DFT results

## Cu5O4F in P21/m
r2SCAN results
cell volume (Z = 4): 495.2 Å³
volume per atom: 12.38 Å³

## Lu2ZnSi2 in Immm
r2SCAN results
unit cell volume: 187.6 Å³
number of formula units Z: 2

## MgBP3O10 in C2
HSE06 results
volume of the unit cell: 363.3 Å³
number of formula units Z: 2
volume per atom: 12.11 Å³

## AgCuGa2Te2Se2 in C2
r2SCAN results
volume of the conventional unit cell (16 atoms): 417.2 Å³

## Mg3WN4 in I4/mmm
HSE06 results
unit cell volume (Z = 2): 157.3 Å³

## alpha-Cu2As2O7
r2SCAN results
unit cell volume (44 atoms): 553.5 Å³

## BaCa2Mg2In2 in R-3m
r2SCAN results
unit-cell volume (hexagonal axes, 21 atoms): 696.3 Å³

## sinoite (Si2N2O)
PET-OMat-S (machine-learned potential) results
unit cell volume (Z = 4): 243.2 Å³